Computed values

orthorhombic HfMoSi (Pnma, No. 62) by r2SCAN -> unit-cell volume 197.4 Å³, number of atoms in the cell 12
monoclinic CrO$_{4}$Zn$_{2}$ (C2/c, No. 15) by HSE06 -> cell volume V (Z = 4) 403.0 Å³